DFT results

Formula, Space group, Functional, Result
InSbSeTe2, R3m, PET-OMAD-S+D3(BJ) (machine-learned potential), "cell volume V (hexagonal axes, Z = 3) 407.0 Å³"
Co3Ni3In2, R3m, PET-OMat-S (machine-learned potential), unit cell volume (hexagonal axes) 316.4 Å³; number of formula units Z 3; volume per atom 13.18 Å³
NaAlI4, I-4, DFT-HSE06, cell volume V (12 atoms) 596.2 Å³
CaMg4Se5, I4/m, r2SCAN+rVV10, conventional cell volume 428.8 Å³; number of formula units Z 2; volume per atom 21.44 Å³
CuGaSSe, P3m1, PET-MAD-S 1.6 (machine-learned potential), unit cell volume (4 atoms) 82.50 Å³
ZrAsTe, P4/nmm, r2SCAN+rVV10, cell volume V (6 atoms) 143.8 Å³
Ga3SeS, P2/m, DFT-HSE06, cell volume 207.1 Å³; number of formula units Z 2
cubic CsCaCl3, -, DFT-HSE06, unit-cell volume 161.1 Å³; number of formula units Z 1
La3BiO2, C2/m, r2SCAN+rVV10, unit cell volume 686.6 Å³; number of formula units Z 4
Sm5Tl4, P63/mcm, DFT-r2SCAN, unit-cell volume (Z = 2) 527.4 Å³
NaCl-type YAs, -, DFT (LDA), volume of the conventional unit cell (8 atoms) 185.1 Å³; volume per atom 23.14 Å³
SrCdSSe, R3m, r2SCAN+D3(BJ)-ATM, unit-cell volume (hexagonal axes) 297.6 Å³; number of atoms in the cell 12; volume per atom 24.80 Å³